Formula & Space group & Case & Method & Remark & ΔE$_{sub}$ [eV] \\
\hline
hexagonal NbAu$_{2}$ & P6/mmm & Na-for-Nb substitution, 1 in 9 & r2SCAN+SOC & doubtful: it includes the strain energy of another functional's geometry & 0.5 \\
orthorhombic TiWPt$_{2}$Al$_{4}$ & Pmm2 & In-for-Al substitution (site 2 of 4), 1 in 16 & DFT-r2SCAN & - & 1.4 \\
Pt3Al & P4/mbm & Si substituting for Pt (site 3 of 3), 1 in 24 & SevenNet-l3i5 (machine-learned potential) & - & -0.4 \\
1T-SiTe2 & P-3m1 & Cl substituting for Te, 1 in 18 & r2SCAN+rVV10 & doubtful: it includes the strain energy of another functional's geometry & -1.4 \\